DFT results

orthorhombic As1 Co1 Hf1 (space group Pnma)
functional: HSE06 + spin-orbit coupling
undoped Seebeck coefficient with scattering by density of states (300 K): -14 μV/K
undoped Seebeck coefficient with scattering by density of states (600 K): -43 μV/K
undoped Seebeck coefficient with scattering by density of states (900 K): -50 μV/K

BeCN2 (space group I-42d), Sc on Be's site
functional: HSE06
transition level above valence band (+1/-1): 3.65 eV
transition level below conduction band (+1/-1): 2.16 eV
transition level above valence band (-1/-2): 5.31 eV
transition level below conduction band (-1/-2): 0.50 eV
transition level above valence band (-2/-3): 5.53 eV
transition level below conduction band (-2/-3): 0.27 eV

orthorhombic Al6 La1 Y2 Zn6 (space group Fmmm)
functional: PET-OMat-S (machine-learned potential)
lowest optical phonon at the zone centre (negative if imaginary): 65.06 cm⁻¹

cubic Cu2 O1 (space group Pn-3m), Cl substituting for O complexed with Na substituting for Cu (Cl_O–Na_Cu)
functional: HSE06
remark: Cl_O–Na_Cu(-1) has rearranged away from the named sites
net spin moment (charge -1): 0 μB

PbGeO3 (space group R-3)
functional: r2SCAN
electron effective mass: 0.61 electron masses

hexagonal Te1 Zn1 (space group P63/mmc), NiAs-type starting geometry
functional: PBEsol
density: 7.065 g/cm³
mean distance to the nearest neighbour: 2.831 Å
lattice constant a: 3.987 Å
lattice constant c: 6.590 Å
shortest distance from Zn to another atom: 2.831 Å
experimental value: Te1 Zn1 (zincblende, F-43m): density = 5.636 g/cm³

orthorhombic Ag2 Ge1 Se1 Te2 (space group Cmc21)
functional: r2SCAN + spin-orbit coupling
remark: The undoped crystal's own electrons and holes change the coefficient by 10 μV/K or more up to 10¹⁸ per cm³ at 300 K, up to 10¹⁹ at 600 K and up to 10²⁰ at 900 K, and the second set's often at heavier doping and lower temperature too. Those values, of which some even have their sign reversed, hang on the gap, and on giving electrons and holes the same relaxation time. r2SCAN usually makes a gap too narrow. HSE06 gives these bands a gap of 0.53 eV
undoped conductivity over relaxation time (c, 300 K): 0.12 ×10¹⁸ per Ω m s
undoped conductivity over relaxation time (c, 600 K): 1.1 ×10¹⁸ per Ω m s
undoped conductivity over relaxation time (c, 900 K): 2.7 ×10¹⁸ per Ω m s

hexagonal Au2 Ba3 Ga6 La1 (space group P6/mmm)
functional: r2SCAN
colour CIELAB (L*): 76
colour CIELAB (a*): -4
colour CIELAB (b*): 18
colour CIELAB (C*): 18

BaRh2SiS6 (space group P-1)
functional: HSE06
formation energy: -1.08 eV per atom

triclinic Br2 Nb1 Se2 (space group P-1)
functional: r2SCAN+rVV10
exfoliation energy: 15.2 meV/Å²
exfoliation energy: 59 meV/atom
layer ionisation energy: 5.54 eV
layer electron affinity: 4.14 eV

orthorhombic Ca2 Ni1 Sn2 (space group Pmmn)
functional: r2SCAN
nearest neighbours (Ni–Sn): 2.54 Å
nearest neighbours (Sn–Sn): 2.93 Å
nearest neighbours (Ca–Ni): 3.11 Å
nearest neighbours (Ca–Sn): 3.11 Å

trigonal Co1 Cr1 F6 Rb1 (space group P312)
functional: PBEsol
volume: 16.1 Å³ per atom

trigonal Au2 Bi1 In1 Sn1 (space group P3m1)
functional: r2SCAN
calculated band gap: 0.00 eV

amorphous Ta31Ti31Si17Te21 oxide
functional: r2SCAN+rVV10
remark: a learned potential made the glass; this method failed its lab check; its conductivities tend to be low
Allen-Feldman thermal conductivity (100 K): 0.338 W/(m K)
Allen-Feldman thermal conductivity (150 K): 0.461 W/(m K)
Allen-Feldman thermal conductivity (200 K): 0.549 W/(m K)
Allen-Feldman thermal conductivity (250 K): 0.615 W/(m K)
Allen-Feldman thermal conductivity (400 K): 0.729 W/(m K)
Allen-Feldman thermal conductivity (500 K): 0.768 W/(m K)

monoclinic Dy1 F7 Pt1 (space group P21/c)
functional: r2SCAN
shear modulus: 34.1 GPa
Young's modulus: 85.7 GPa
Poisson ratio: 0.26
density: 6.51 g/cm³
hydrostatic bulk modulus: 56.6 GPa
universal anisotropy index: 2.4

Cu4OF5 (space group P2/c)
functional: r2SCAN+U
energy above hull: 81 meV/atom
density: 5.26 g/cm³

ZrWMo (space group Imma), (011) surface, ending in half a plane of W over Zr
functional: r2SCAN
surface energy: 3.14 J/m²

orthorhombic B4 Re1 U1 (space group Pbam)
functional: r2SCAN
states at the Fermi level per eV per atom of its element (U 6d): 0.16
states at the Fermi level per eV per atom of its element (U 5f): 1.50
states at the Fermi level per eV per atom of its element (Re 5d): 0.29
states at the Fermi level per eV per atom of its element (B 2p): 0.056

hexagonal In (space group P63/mmc)
functional: r2SCAN
remark: metallic, and in good metals electrons carry most of the heat
bulk over shear modulus: 10.9
longitudinal sound speed: 2.55 km/s
transverse sound speed: 0.73 km/s
mean sound speed: 0.83 km/s
Debye temperature: 83 K
minimum lattice thermal conductivity: 0.25 W/(m K)
experimental value: In (A6 (tetragonal), I4/mmm): transverse speed of sound = 710 m/s; In (I4/mmm): longitudinal speed of sound = 2.56 km/s (polycrystal, 293 K); In (tetragonal, I4/mmm): Debye temperature = 109 K

orthorhombic Au2 Ca1 In4 Y1 (space group Amm2)
functional: r2SCAN
permittivity at 633 nm (ε1): -2.1
permittivity at 633 nm (ε2): 27

orthorhombic Fr1 Rb1 Te1 (space group Pnma)
functional: r2SCAN+rVV10
energy above hull: 0.0 meV/atom
density: 4.96 g/cm³
formation energy with spin-orbit coupling: -1.215 eV/atom

orthorhombic Ba1 Pb2 Sr3 (space group Pmc21)
functional: r2SCAN
distance to the next valence band: 0.01 eV

rhombohedral Co3 Rh1 Ru3 (space group R3m)
functional: MACE-MPA-0 (machine-learned potential)
elastic constant C44: 125.5 GPa
Poisson's ratio (Hill average): 0.266
longitudinal speed of sound in a polycrystal: 6.420 km/s
transverse speed of sound in a polycrystal: 3.627 km/s
elastic Debye temperature: 512.4 K

hexagonal Fe1 Sc6 Se2 (space group P-62m)
functional: SevenNet-0 (machine-learned potential)
formation energy: -0.79 eV per atom